DFT results

1. Nb3Ir/N-terminated diamond(111): r²SCAN with HSE06 band edges (remark: this method failed its lab check) p-type Schottky barrier height 4.69 eV
2. SnAsN3 (space group #4): DFT-HSE06 calculated lowest direct bandgap 3.10 eV, mass density 5.13 g/cc, E_hull (compound itself excluded from the hull) 575 meV per atom
3. V5NiRh6 (space group #71): DFT-r2SCAN elastic constant C11 315 GPa, elastic constant C12 195 GPa, elastic constant C13 202 GPa, elastic constant C22 353 GPa, elastic constant C23 189 GPa, elastic constant C33 323 GPa
4. TiNi5Al2 (space group #139): DFT-r2SCAN magnitude of the Al quadrupole coupling constant 2.26 MHz, highest ν_NQR(Al) 0.677 MHz
5. Rb3Bi3US8 (space group #166): r²SCAN+rVV10 4p-projected electron count per Rb site in the occupied bands 6.0, occupied Rb 4p band centre relative to the VBM -11.43 eV, 6s-projected electron count per Bi site in the occupied bands 2.0, occupied Bi 6s band centre relative to the VBM -10.51 eV, 6p-projected electron count per Bi site in the occupied bands 2.1, 6d-projected electron count per U site in the occupied bands 2.4
6. NiPt (space group #141): DFT-r2SCAN elastic constant C11 289 GPa, elastic constant C12 214 GPa, elastic constant C13 186 GPa, elastic constant C33 350 GPa, elastic constant C44 88.1 GPa, elastic constant C66 123 GPa
7. Ba3Bi2(PO4)4 (space group C2/c), Bi on Ba's site, site 4e at 0 0.05 0.25, in the growth that favours it most: r²SCAN with HSE06 band edges E_f(q = +3, EF = E_VBM) -2.11 eV, E_f(q = +1, EF = E_VBM) -2.85 eV, E_f(q = -1, EF = E_VBM) 5.41 eV
8. RhAu7 (space group #225): DFT-r2SCAN mass density 18.07 g/cc, E_hull (compound itself excluded from the hull) 71 meV per atom, atomization energy per atom 3.60 eV/atom, D(EF) 0.59 per eV per atom
9. amorphous Sb60Te40: r²SCAN+rVV10 (remark: a learned potential made the glass) harmonic specific heat at 100 K 0.169 J/g·K, harmonic specific heat at 150 K 0.186 J/g·K, harmonic specific heat at 200 K 0.192 J/g·K, harmonic specific heat at 250 K 0.195 J/g·K, harmonic specific heat at room temperature 0.197 J/g·K, harmonic specific heat at 400 K 0.199 J/g·K
10. KHCl2 (space group I4/mcm): r²SCAN+rVV10 ΔEf -1.50 eV/atom
11. Nb4Co3Ir (space group #139), -1.5% uniaxial strain along [110]: DFT-HSE06 (remark: without LO-TO splitting) maximum zone-center phonon frequency (no LO-TO splitting) 276 cm⁻¹
12. LaYZn2As2O2 (space group #99): HSE06 + SOC intrinsic conductivity normalised by the relaxation time τ at 900 K 0.00071 ×10¹⁸ per Ω m s
13. SrCaCuGe2Si (space group #69): HSEsol average DOS within approximately ±0.4 eV of the Fermi level 0.152 states/eV per atom
14. HfTaC2 (space group #123): DFT-r2SCAN DOS(EF) (with SOC) 0.26 per eV per atom, cohesive energy Ec including the spin-orbit interaction 8.09 eV/atom
15. CdZn4O5 (space group #119), at 300 K: DFT-r2SCAN wavenumber below which modes carry 50% of the heat in a polycrystal with 100 nm grains 93 cm⁻¹, wavenumber below which modes carry 90% of the heat in a polycrystal with 100 nm grains 183 cm⁻¹
16. BaRh2GaGe (space group #107): DFT-r2SCAN (remark: metallic, and in good metals electrons carry most of the heat) Pugh's ductility index (B/G) 1.53, vl 3.98 km/s, transverse speed of sound 2.35 km/s, average sound speed v_avg 2.61 km/s, Debye temperature θD 281 K, minimum lattice thermal conductivity 0.63 W m-1 K-1